{"compound": "EuFeTeO6", "space_group": "No. 163", "method": "r2SCAN+U", "calculated band-gap energy [eV]": 0.24}
{"compound": "delafossite LuAgO2", "system": "holes in the valence band", "method": "r2SCAN with spin–orbit coupling", "peak thermoelectric power factor per relaxation time at 300 K [×10¹⁰ W/(m K² s)]": 30, "peak thermoelectric power factor per relaxation time at 600 K [×10¹⁰ W/(m K² s)]": 62, "peak thermoelectric power factor per relaxation time at 900 K [×10¹⁰ W/(m K² s)]": 79}
{"compound": "CuGe13Si17P", "space_group": "No. 6", "method": "r²SCAN", "avg. Bader vol. (Cu) [Å3]": 17.4, "avg. Bader vol. (Ge) [Å3]": 22.5, "avg. Bader vol. (Si) [Å3]": 19.6, "avg. Bader vol. (P) [Å3]": 25.0}
{"compound": "intermetallic TaV2Ga", "space_group": "No. 123", "method": "r²SCAN", "mean atomic volume [A^3/atom]": 15.2}
{"compound": "intermetallic Zr3Rh4Sn", "space_group": "No. 6", "method": "r²SCAN", "interband ε2 averaged over 800–2500 nm": 42}
{"compound": "LaTiPt2Al", "space_group": "I-4m2", "system": "on the lattice of SrTiPt2Al", "method": "GGA-PBEsol", "bulk resistivity at room temperature [μΩ·cm]": 79.5}
{"compound": "intermetallic LaPdZn2In", "space_group": "No. 44", "method": "r²SCAN", "unscreened Drude plasma energy [eV]": 5.29, "smallest principal value of unscreened ħω_p [eV]": 4.49, "lowest volume plasmon energy Ep [eV]": 11.81, "−ε1/ε2 at 633 nm": 0.32, "αs (opaque sample) [%]": 34, "T_lum (film thickness 10 nm) [%]": 31}
{"compound": "MoMnP", "space_group": "Pnma", "method": "r²SCAN", "mean atomic volume [A^3/atom]": 12.7}
{"compound": "C6H12ClCuNO5", "space_group": "Cc", "method": "r2SCAN+rVV10", "n-type DOS effective mass [mₑ]": 16, "effective density of states in the conduction band at 300 K [per cm³]": 1.7e+21, "ΔE to next CB (same spin) [eV]": 0.00, "absolute energy difference between the majority- and minority-spin conduction band edges [eV]": 3.05, "effective mass of holes [mₑ]": 22, "density-of-states mass md* for holes [mₑ]": 9.2}
{"compound": "RuB2", "space_group": "Pmmn", "method": "GGA-PBEsol", "formation energy from the elements [eV per atom]": -0.32}
{"compound": "CaHf(BO3)2", "space_group": "No. 148", "system": "holes in the valence band", "method": "r2SCAN with spin–orbit coupling", "peak thermoelectric power factor per relaxation time at 300 K [×10¹⁰ W/(m K² s)]": 20, "peak thermoelectric power factor per relaxation time at 600 K [×10¹⁰ W/(m K² s)]": 32, "peak thermoelectric power factor per relaxation time at 900 K [×10¹⁰ W/(m K² s)]": 34}
{"compound": "amorphous In11Ag7Se52Te30", "method": "r2SCAN+rVV10", "remark": "a learned potential made the glass", "specific heat capacity in the harmonic approximation at 500 K [J g⁻¹ K⁻¹]": 0.248, "specific heat capacity in the harmonic approximation at 600 K [J g⁻¹ K⁻¹]": 0.249}